First-principles data

r²SCAN gives CrB-type ThRu a unit cell volume (8 atoms) of 178.5 Å³ and a volume per atom of 22.31 Å³. r²SCAN predicts that trigonal Mo₂C in P3̄1m has a unit cell volume (9 atoms) of 112.0 Å³. GGA-PBEsol gives h-BN-type MgO a unit cell volume of 44.34 Å³, a number of atoms in the cell of 4 and a volume per atom of 11.09 Å³. GGA-PBEsol gives RuCo6 in R-3 a unit cell volume (hexagonal axes) of 225.8 Å³, a number of atoms in the cell of 21 and a volume per atom of 10.75 Å³. r²SCAN predicts that tetragonal Zr₂GeSiO₈ in I4̄ has a unit cell volume (24 atoms) of 244.6 Å³. r2SCAN+U gives tetragonal NaPdCrF₆ in P4₂nm a unit cell volume of 230.9 Å³ and a number of atoms in the cell of 18. GFN1-xTB (tight binding) gives trigonal W₂SSe₃ in P3̄m1 a unit cell volume of 220.0 Å³, a number of atoms in the cell of 12 and a volume per atom of 18.34 Å³. r²SCAN gives tetragonal LaNiSiN in P4/nmm a unit cell volume (Z = 2) of 121.9 Å³ and a volume per atom of 15.24 Å³. HSEsol gives cubic In₂CaGe in Fm3̄m a unit cell volume (16 atoms) of 398.4 Å³ and a volume per atom of 24.90 Å³. HSE gives Sr2SnS3Se in Ama2 a unit cell volume of 798.1 Å³ and a number of atoms in the cell of 28. MACE-MPA-0 (machine-learned potential) predicts that tetragonal Mn₂FeZnC in P4/mmm has a unit cell volume of 57.47 Å³, a number of atoms in the cell of 5 and a volume per atom of 11.49 Å³. MACE-MPA-0+D3(BJ) (machine-learned potential) predicts that trigonal GaBP₂ in P3m1 has a unit cell volume (Z = 1) of 60.62 Å³. MACE-MPA-0 (machine-learned potential) gives WMoO6 in P4212 a unit cell volume of 230.6 Å³ and a number of atoms in the cell of 16. r2SCAN0 gives rock-salt HfC in Fm3̄m a unit cell volume of 99.84 Å³, a number of formula units Z of 4 and a volume per atom of 12.48 Å³. Stillinger-Weber (force field) predicts that Hg4TeSeS2 in Cm has a unit cell volume (16 atoms) of 444.7 Å³. SevenNet-0 (machine-learned potential) predicts that monoclinic KSbO₂ in C2/c (remark: doubtful: it relaxed to a cell whose proportions differ from the given one's by over 8%) has a unit cell volume of 324.6 Å³, a number of atoms in the cell of 16 and a volume per atom of 20.29 Å³.